Simulation summary

compound; symmetry; functional; result
InCdS2Cl; P2/m; MACE-MPA-0 (machine-learned potential); "volume of the conventional unit cell 125.7 Å³; number of atoms in the cell 5; volume per atom 25.13 Å³"
W2MoN3; R32; PET-MAD-S 1.6 (machine-learned potential); volume of the conventional unit cell (hexagonal axes, 18 atoms) 181.7 Å³
Sn3Si5; P-43m; GGA-PBEsol; "volume of the conventional unit cell (8 atoms) 200.2 Å³; volume per atom 25.02 Å³"
TiMo; C2/m; PET-OMat-S (machine-learned potential); "volume of the conventional unit cell (Z = 6) 194.1 Å³; volume per atom 16.17 Å³"